{"compound": "InGaSe3", "space_group": "R-3", "method": "BLYP", "unit cell volume (hexagonal axes) [Å³]": 807.3, "number of atoms in the cell": 30}
{"compound": "CaSnCl4", "space_group": "C2/m", "method": "r²SCAN+rVV10", "unit cell volume [Å³]": 341.2, "number of atoms in the cell": 12}
{"compound": "Ga4Se3S", "space_group": "P3m1", "method": "PET-OMat-S+D3(BJ) (machine-learned potential)", "unit cell volume [Å³]": 189.7, "number of atoms in the cell": 8, "volume per atom [Å³]": 23.71}
{"compound": "Y2Rh2Au", "space_group": "P4/mbm", "method": "PET-OMat-S (machine-learned potential)", "unit cell volume [Å³]": 204.2, "number of formula units Z": 2, "volume per atom [Å³]": 20.42}
{"compound": "Tl4Al3Ge3O12I", "space_group": "P-43n", "method": "DFT (r2SCAN)", "unit cell volume [Å³]": 906.2, "number of formula units Z": 2, "volume per atom [Å³]": 19.70}
{"compound": "Li4CoCl6F", "space_group": "F-43m", "method": "DFT (r2SCAN)", "unit cell volume (48 atoms) [Å³]": 972.5}
{"compound": "In2PAs", "space_group": "P-4m2", "method": "DFT-LDA", "unit cell volume [Å³]": 103.4, "number of formula units Z": 1, "volume per atom [Å³]": 25.85}
{"compound": "WRu5Si4", "space_group": "P4/mmm", "method": "DFT (PBEsol)", "unit cell volume [Å³]": 127.2, "number of formula units Z": 1}
{"compound": "LaCu2Si", "space_group": "Cmcm", "method": "PET-OMAD-S (machine-learned potential)", "unit cell volume [Å³]": 283.8, "number of formula units Z": 4, "volume per atom [Å³]": 17.74}
{"compound": "K2CdO2", "space_group": "Pbcn", "method": "DFT (r2SCAN)", "unit cell volume [Å³]": 381.4, "number of atoms in the cell": 20}
{"compound": "Y2CoS", "space_group": "Cmcm", "method": "DFT (r2SCAN)", "unit cell volume (16 atoms) [Å³]": 342.2, "volume per atom [Å³]": 21.39}
{"compound": "scandium oxide", "space_group": "Fdd2", "method": "r²SCAN+D3(BJ)-ATM", "unit cell volume [Å³]": 440.6, "number of atoms in the cell": 40}